formula & space group & method & result \\
\hline
CaZn2AlSi & I-4m2 & r²SCAN+SOC & unit cell volume 181.2 Å³; number of atoms in the cell 10 \\
SbH4I & P4/nmm & HSE06+D3 & unit cell volume (12 atoms) 212.9 Å³ \\